r2SCAN meta-GGA gives BiGeO6Sb in P312, #149 (T/K = 600) a median heat-carrier MFP of 7.0 nm, a median speed of heat-carrying phonons of 2.5 km s⁻¹ and a median phonon scattering time for heat-carrying modes of 3.6 ps.